Calculated properties

When RuW3Ni2Cu2Al8 in No. 69 is calculated with PET-OMat-S (machine-learned potential) (remark: doubtful: the cell and its end members may not have kept one structure), the energy of mixing ΔE_mix (reference states: Ru2NiCuAl4 and W2NiCuAl4, both in space group Pmmm) is 53.60 meV/atom.